DFT results

r2SCAN meta-GGA gives Zn₂CaAs₂ (No. 164) a density of 5.12 g/cm³, an energy above competing phases of -95 meV/atom and a cohesive energy of 2.96 eV/atom. In experiments on it, the density is 5.06 g/cm³ (CaAl2Si2 type, X-ray density, X-ray diffraction). HSE06 hybrid DFT gives Ti₃CaO₇ (No. 62) a calculated least direct gap of 4.64 eV and a calculated band gap with spin-orbit coupling of 4.64 eV. r2SCAN meta-GGA gives YBiO3 (C2/c) a nearest neighbours (Bi–O) of 2.13 Å and a nearest neighbours (Y–O) of 2.23 Å. r2SCAN meta-GGA predicts that TaZrC (No. 156) has a net spin moment (with spin-orbit coupling) of 0.57 μB per formula unit. r2SCAN meta-GGA predicts that the RuMnYSi₂ (101) surface (No. 119) (Mn termination above Si and, on the other side, Y termination above Ru) has a mean surface energy of 2.09 J/m² and a mean tensile surface stress averaged over directions of 0.8 N/m. r2SCAN+U predicts that TiZrCrO₆ (No. 102) has an effective density of valence states at 300 K of 7.6e+19 per cm³, a distance to the next valence band of its spin of 0.00 eV and a distance to the valence top of the other spin of 0.16 eV. r2SCAN+rVV10 shifted to the HSE06 gap predicts that SnMgLi₂Br₆ (No. 146) has a refractive index at long wavelengths of 2.04, an electronic permittivity of 4.16, a refractive index at 589 nm of 2.13, a birefringence at long wavelengths of 0.014, a birefringence at 589 nm of 0.014 and a Abbe number of 16. r2SCAN meta-GGA predicts that Zn₄Pd₂Sr₃ (No. 12) has a plasma frequency of 4.52 eV, a rms Fermi velocity of 6.20 ×10⁵ m/s, a resistivity times mean free path of 16.2 ×10⁻¹⁶ Ω m², a lowest plasma frequency of 3.61 eV, a highest plasma frequency of 5.08 eV and a resistivity times mean free path along best axis of 13.1 ×10⁻¹⁶ Ω m². r2SCAN+DMFT at 600 K, paramagnetic gives Ti₅ScN₆ (No. 12) a mass enhancement by DMFT of 1.18, an electronic heat capacity coefficient γ by DMFT, per formula unit of 11.6 mJ/(mol K²), an instantaneous local moment by DMFT of 1.414 μB, a lasting local moment by DMFT of 0.08 μB and a paramagnet's gap by DMFT of 0.0 eV. HSE06 with spin–orbit coupling gives the interface of Hg₀.₆₂₅Zn₀.₃₇₅S₀.₁₂₅Te₀.₈₇₅ with Cd₀.₈₇₅Mg₀.₁₂₅Se₀.₃₇₅Te₀.₆₂₅, pseudomorphic on CdTe(001) an electron barrier from the first layer into the second of 0.425 eV, a hole barrier from the first layer into the second of 0.460 eV, a calculated first layer's gap of 0.349 eV and a calculated second layer's gap of 1.23 eV. r2SCAN+rVV10 predicts that Bi₄PbSe (No. 156) has a density of 9.19 g/cm³, an energy above competing phases of 60 meV/atom, a cohesive energy of 2.83 eV/atom and a states at Fermi level of 0.03 per eV per atom. r2SCAN meta-GGA predicts that Hf6RuZn5 (Cmmm) has a field gradient Vzz (Ru) of 2.17 ×10²¹ V/m², a field gradient's asymmetry (Ru) of 0.01, a quadrupole coupling size (Ru) of 24.1 MHz and a highest NQR line (Ru) of 7.24 MHz. r2SCAN+rVV10 predicts that K2InGaBr4 (P2/m) has a distance to the next valence band of 0.51 eV. r2SCAN meta-GGA predicts that ZrTi6Ge4 (R-3m) has a volume of 16.6 Å³/atom. r2SCAN+rVV10 with HSE06 band edges predicts that Fm-3m MgS(100) on Pnma YAlO3(001) has a valence offset (film less substrate) of 1.75 eV and a conduction offset (film less substrate) of -1.77 eV. r2SCAN+SOC gives the Rh₂HfLa (110) surface (No. 123) (6.9 Å thick layer) a work function of 3.24 eV. r2SCAN meta-GGA predicts that Pb₃Ag₇ (No. 12) (pressurized to 7.5 GPa) has a lattice constant a of 15.41 Å, a lattice constant b of 4.198 Å, a lattice constant c of 6.060 Å, a density of 11.96 g/cm³, a mean distance to the nearest neighbour of 2.928 Å and a shortest distance from Ag to its first shell of neighbours of 2.922 Å. r2SCAN with HSE06 band edges predicts that zirconium-site aluminum (AlZr) in cubic barium zirconate (No. 221) (at the defect's most favorable μ limit) has a formation energy with Fermi level at valence band top (charge +1) of 0.99 eV, a formation energy with Fermi level at valence band top (charge 0) of 1.78 eV and a formation energy with Fermi level at valence band top (charge -1) of 2.69 eV. r2SCAN meta-GGA gives In2O3 (Pbca) a formation energy of -1.82 eV/atom. When In2O3 (Ia-3) is measured, the formation enthalpy is -221.3 kcal/mol (298 K). r2SCAN meta-GGA gives SnAl₂Re (No. 14) a density of 7.50 g/cm³, an energy above competing phases of 195 meV/atom and a cohesive energy of 4.58 eV/atom. r2SCAN+rVV10 predicts that double perovskite RuDySr₂O₆ has a formation energy of -2.81 eV/atom. r2SCAN meta-GGA gives Zn₃IrSr (No. 129) a mean interband ε2 from 800 to 2500 nm of 10. r2SCAN meta-GGA gives Al₃Pd₄La₂Ca (No. 115) a quadrupole coupling size (La) of 29.3 MHz and a highest NQR line (La) of 5.82 MHz. r2SCAN meta-GGA gives Ru₂PrB₂ (No. 70) a colour CIELAB (L*) of 77, a colour CIELAB (a*) of 2, a colour CIELAB (b*) of 3 and a colour CIELAB (C*) of 4.